Compound & Method & A$_{100}$/A$_{total}$ [%] & Exposure percentage of the dominant crystal planes [%] & Facet-to-facet variation in work function [meV] & Average surface stress [N/m] \\
\hline
NiGa (B$_2$) with the Ga-richness parameter set to 0.8 & VASP (PBEsol) & 7.32 & 76.4 & 154 & 3.51 \\